## MoWGe2Si2 in C2/m
PET-MAD-S 1.6 (machine-learned potential) results
Hill shear modulus: 157.2 GPa
VRH-averaged elastic modulus E: 367.3 GPa
VRH Poisson's ratio: 0.168
longitudinal sound velocity vl (polycrystalline): 6.471 km/s
vt (polycrystal): 4.086 km/s
Debye temperature from elastic wave velocities: 553.5 K

## amorphous Y0.6In0.4O1.5 on 4H-SiC
r²SCAN results
remark: a learned potential made the glass
insulator mass density ρ: 5.618 g/cm^3
optical dielectric constant of the insulator: 3.929

## CoPdTe₄ in No. 12
r²SCAN+rVV10 results
imaginary dielectric function ε2 (interband only) at 3 eV: 11
imaginary dielectric function ε2 (interband only) at 5 eV: 4.7

## Na₂CeTbSe₄ in No. 10
r²SCAN+rVV10 results
remark: 4f levels left out
calculated band-gap energy: 0.74 eV